Computed values

Within r2SCAN meta-GGA, As2 Ga1 Ni7 (space group I4/mmm) is found to have an ε′(633 nm) of -9.1 and an ε_2 at 633 nm of 19.